With r2SCAN+rVV10, we obtain for C2H10F10N2Np2 (C2/c) a K/μ of 2.46, a longitudinal sound velocity of 4.27 km/s, a S-wave velocity VS of 2.20 km/s, an average speed of sound of 2.46 km/s, a Debye temperature (ΘD) of 349 K and a minimal lattice thermal conductivity (k_min) of 1.1 W/mK.

Calculations on orthorhombic SrAuZn2Al (Imm2, no. 44) with DFT (r2SCAN) (remark: metallic, and in good metals electrons carry most of the heat) yield a K/μ of 2.57, a longitudinal sound velocity of 3.80 km/s, a S-wave velocity VS of 1.92 km/s, an average speed of sound of 2.16 km/s, a Debye temperature (ΘD) of 233 K and a minimal lattice thermal conductivity (k_min) of 0.56 W/mK.

With DFT (r2SCAN), we obtain for Eu2O2Br (C2/m) a K/μ of 2.22, a longitudinal sound velocity of 3.67 km/s, a S-wave velocity VS of 1.95 km/s, an average speed of sound of 2.18 km/s, a Debye temperature (ΘD) of 236 K and a minimal lattice thermal conductivity (k_min) of 0.56 W/mK.

With DFT (r2SCAN), we obtain for cubic SrB6 (Pm-3m, no. 221) a K/μ of 1.28, a longitudinal sound velocity of 9.52 km/s, a S-wave velocity VS of 5.89 km/s, an average speed of sound of 6.50 km/s, a Debye temperature (ΘD) of 883 K and a minimal lattice thermal conductivity (k_min) of 2.5 W/mK. Experiment gives SrB6 (Pm-3m) a Debye temperature of 889 K.

With r2SCAN+U, we obtain for triclinic FeSn(BO3)2 (P-1, no. 2) a K/μ of 2.47, a longitudinal sound velocity of 7.13 km/s, a S-wave velocity VS of 3.66 km/s, an average speed of sound of 4.10 km/s, a Debye temperature (ΘD) of 568 K and a minimal lattice thermal conductivity (k_min) of 1.7 W/mK.

Calculations on Mn6O11F (C2) with r2SCAN+U (remark: metallic, and in good metals electrons carry most of the heat) yield a K/μ of 2.00, a longitudinal sound velocity of 8.44 km/s, a S-wave velocity VS of 4.62 km/s, an average speed of sound of 5.16 km/s, a Debye temperature (ΘD) of 724 K and a minimal lattice thermal conductivity (k_min) of 2.2 W/mK.

Calculations on rhombohedral RbLaS2 (R-3m, no. 166) with r2SCAN+rVV10 yield a K/μ of 1.73, a longitudinal sound velocity of 4.35 km/s, a S-wave velocity VS of 2.48 km/s, an average speed of sound of 2.76 km/s, a Debye temperature (ΘD) of 263 K and a minimal lattice thermal conductivity (k_min) of 0.53 W/mK.

With r2SCAN+U, we obtain for tetragonal HfTaVO6 (P4_2nm, no. 102) a K/μ of 2.42, a longitudinal sound velocity of 6.63 km/s, a S-wave velocity VS of 3.43 km/s, an average speed of sound of 3.84 km/s, a Debye temperature (ΘD) of 504 K and a minimal lattice thermal conductivity (k_min) of 1.5 W/mK.

Calculations on SrPtAl2 (Cmcm) with DFT (r2SCAN) (remark: metallic, and in good metals electrons carry most of the heat) yield a K/μ of 1.66, a longitudinal sound velocity of 4.32 km/s, a S-wave velocity VS of 2.50 km/s, an average speed of sound of 2.77 km/s, a Debye temperature (ΘD) of 293 K and a minimal lattice thermal conductivity (k_min) of 0.65 W/mK.

Calculations on CaLa3Y3Se8 (R-3m) with r2SCAN+rVV10 (remark: metallic, and in good metals electrons carry most of the heat) yield a K/μ of 1.80, a longitudinal sound velocity of 4.67 km/s, a S-wave velocity VS of 2.64 km/s, an average speed of sound of 2.93 km/s, a Debye temperature (ΘD) of 290 K and a minimal lattice thermal conductivity (k_min) of 0.61 W/mK.

Calculations on Sr3Cu2 (R-3) with DFT (r2SCAN) (remark: metallic, and in good metals electrons carry most of the heat) yield a K/μ of 1.94, a longitudinal sound velocity of 3.08 km/s, a S-wave velocity VS of 1.70 km/s, an average speed of sound of 1.90 km/s, a Debye temperature (ΘD) of 175 K and a minimal lattice thermal conductivity (k_min) of 0.35 W/mK.

With DFT (r2SCAN), we obtain for ScRuPtAl (Pmmm) (remark: metallic, and in good metals electrons carry most of the heat) a K/μ of 2.04, a longitudinal sound velocity of 5.49 km/s, a S-wave velocity VS of 2.99 km/s, an average speed of sound of 3.33 km/s, a Debye temperature (ΘD) of 401 K and a minimal lattice thermal conductivity (k_min) of 1.0 W/mK.